Simulation summary

At the r²SCAN level, La3Au2Ge4 (lanthanum gold germanide) in C2/m shows a La 5d orbital occupancy per atom of 2.1, a band center ε_5d − E_F of occupied La states of -2.50 eV, a La 4f orbital occupancy per atom of 0.2, a band center ε_4f − E_F of occupied La states of -2.00 eV, an Au 5d orbital occupancy per atom of 9.5 and a band center ε_5d − E_F of occupied Au states of -5.37 eV.

At the r²SCAN level, BaSi2P2 in P42mc shows an enthalpy of formation of -0.71 eV/atom.

According to r²SCAN, the (0 0 1) surface plane of CdBeS2 (cadmium beryllium sulfide) in I-42d (terminated by Cd (out of CdBe) over 2 S, from the bulk band edges) has a surface electron affinity χ of 2.68 eV.

According to GAM, YCd2NbO6 (yttrium cadmium niobium oxide) in R3 has a directionally averaged hole effective mass (harmonic mean) of 2.264 m₀.

At the r2SCAN+rVV10 level, the Pd-Au-Bi compound PdAu2Bi6 in P21/c shows a mean atomic volume of 26.5 Å^3/atom.

At the r²SCAN level, the Ca-Cu-Al compound Ca2Cu3Al5 in Ibam shows a reflectance at 450 nm of 47 %, a reflectance at 550 nm of 57 %, a reflectance at 633 nm of 68 % and a reflectance at 650 nm of 68 %.

At the r²SCAN level, Ti8Nb2Rh in C2/m shows a magnetization M of 0.00 Bohr magnetons per atom.

At the r2SCANh level, ferroelectric LiNbO3 in R3c shows a high-frequency relative permittivity of 4.63, a frequency of the lowest Γ-point optical mode of 159 cm-1 and a highest Γ-point phonon frequency including LO–TO splitting of 907 cm-1. In experiments on it, the electronic permittivity is 4.5 (single crystal, at 1060 nm, square of refractive index at 1.06 um).

At the DD-r2SCANH with spin-orbit coupling level, ZnBe3Se4 (zinc beryllium selenide) in P63mc shows a theoretical E_g of 4.11 eV.

At the r²SCAN level, Y3BiS2 (yttrium bismuth sulfide) in P-3m1 shows an average partial charge on yttrium by Bader partitioning of 1.70 e, an average partial charge on bismuth by Bader partitioning of -1.66 e and an average partial charge on sulfur by Bader partitioning of -1.72 e.

According to r2SCAN+SOC, conduction electrons in GaAl2N3 (gallium aluminum nitride) in Cc has a maximum PF/τ at 300 K of 8.8 ×10¹⁰ W/(m K² s), a maximum PF/τ at 600 K of 28 ×10¹⁰ W/(m K² s) and a maximum PF/τ at 900 K of 53 ×10¹⁰ W/(m K² s).

At the r2SCAN+rVV10 level, K3YAc2S6 in C2/m shows an effective mass of holes in the b direction of 1.6 m₀, a m_h* along a of 1.6 m₀ and an out-of-plane hole effective mass (⊥ ab) of 4.2 m₀.

At the r2SCAN+D3(BJ)-ATM level, the (100) surface of K2CaBr4 in C2/m (12.2 Å film) shows a surface energy of 0.21 J/m².

According to r²SCAN, the Ca-Mg-Ag compound CaMg5Ag6 in Immm has an enthalpy of formation of -0.19 eV/atom.

According to r²SCAN, the Fe-Pd-Bi compound Fe2Pd8Bi in C2/m has an elastic stiffness C44 of 58.7 GPa, an elastic stiffness C55 of 28.7 GPa, an elastic stiffness C66 of 60.2 GPa, an elastic stiffness C15 of -14.1 GPa, an elastic stiffness C25 of 5.8 GPa and an elastic stiffness C35 of 9.0 GPa.

At the r²SCAN level, the V-W-Al compound V5W4Al in P4/mmm shows a V 3d orbital occupancy per atom of 3.9, a band center ε_3d − E_F of occupied V states of -1.73 eV, a W 5d orbital occupancy per atom of 5.0, a band center ε_5d − E_F of occupied W states of -2.26 eV, an Al 3p orbital occupancy per atom of 2.5 and a band center ε_3p − E_F of occupied Al states of -3.16 eV.

At the r2SCAN+rVV10 with HSE06 band edges level, the Zr_La defect in La2MgZnTe5 (lanthanum magnesium zinc telluride) in Cmc21 (4a position (0, 0.13, 0.38), optimal growth conditions for forming this defect) shows a defect formation energy of the +1 charge state for E_F at the valence band edge of 0.42 eV, a defect formation energy of the 0 charge state for E_F at the valence band edge of 1.40 eV and a defect formation energy of the -1 charge state for E_F at the valence band edge of 3.25 eV.

At the r2SCAN+rVV10 level, Rb3Sc3TiSe8 (rubidium scandium titanium selenide) in R-3m shows a splitting of the top two valence bands of 0.00 eV.

According to r²SCAN, Ba2AcIrO6 in C2/m has a Ba 5p orbital occupancy per atom of 5.8, a barium 5p band centre (filled states only, valence band top at zero) of -12.59 eV, an Ac 6d orbital occupancy per atom of 1.2, an actinium 6d band centre (filled states only, valence band top at zero) of -3.69 eV, an Ac 5f orbital occupancy per atom of 0.6 and an actinium 5f band centre (filled states only, valence band top at zero) of -3.08 eV.

At the rev-vdW-DF2 level, CaCd2O3 (calcium cadmium oxide) in Cmmm shows a density of states within about 0.2 eV of the Fermi energy of 0.127 states/eV per atom.

At the r²SCAN level, Na3DyBi2S6 (sodium dysprosium bismuth sulfide) in C2/m (remark: 4f levels left out) shows a theoretical E_g of 2.45 eV.

According to r2SCAN+rVV10, 1L ZrS2 on a W(100) electrode (remark: the sheet didn't stay whole) has an energy per unit area to separate the interface into unrelaxed slabs of 3.161 J/m², an interface distance d of 1.599 Å, a work function Φ of the contact of 4.181 eV and a ΔE_vac on adding the sheet of 1.133 eV.

According to r²SCAN, the (0 0 1) surface plane of TaNb2C3 (tantalum niobium carbide) in C2/m (terminated by a half-occupied layer of Nb over 3 C) has a shift of the outer Nb atoms toward the vacuum, relative to the slab midplane of -0.31 Å.

At the PBEsol level, YScN2 in C2/m (-3% uniaxial strain along [010]) shows a mean atomic volume of 12.5 Å^3/atom.

At the r2SCAN+rVV10 level, non-crystalline boron calcium oxynitride (Ca/(B+Ca) = 0.37, N/(N+O) = 0.24) (remark: a learned potential made the glass) shows an isochoric specific heat capacity from harmonic phonons at 500 K of 1.05 J/g·K and an isochoric specific heat capacity from harmonic phonons at 600 K of 1.12 J/g·K.

According to r²SCAN, RbAlTiO4 in Pna21 has a mean atomic volume of 17.0 Å^3/atom.

According to r²SCAN, ZrAuZn2 in Cmcm has a mean ε2 over 800–2500 nm (interband only, no Drude term) of 32.

At the BLYP level, a neutral Y-on-Sb antisite in YPd4Sb2 in P42/mnm (28-atom cell, from the pure elements) (remark: doubtful: it includes the strain energy of another functional's geometry) shows an E_form of -0.19 eV.

According to HSE06, the (11-20) surface of NiInGaF6 in P312 (ending in F over F and F, from the bulk band edges) has a surface electron affinity χ of 2.67 eV.

According to r2SCAN+D3(BJ), C16H8N2 in P-1 (at 2 GPa) has a theoretical E_g of 1.33 eV.

At the r²SCAN level, AgMg2AlS4 (silver magnesium aluminum sulfide) in I-42m shows a magnetization M of 0.00 Bohr magnetons per atom.

At the r2SCAN+rVV10 shifted to the HSE06 gap level, CaSiSe3 in P21/c shows a principal refractive index at 589 nm (13° from a) of 2.42, a real part of the refractive index for E ∥ b at 589 nm of 2.42 and an index of refraction at 589 nm for light polarized 37° from the c-axis of 2.51.